Crystal  Symmetry  Theory  Result
Ga3AlO6  No. 36  r2SCAN meta-GGA  cell volume V 419.1 Å³; number of atoms in the cell 40; volume per atom 10.48 Å³
MnAl2SnO6  No. 146  DFT (PBEsol)  unit-cell volume (hexagonal axes) 298.7 Å³; number of formula units Z 3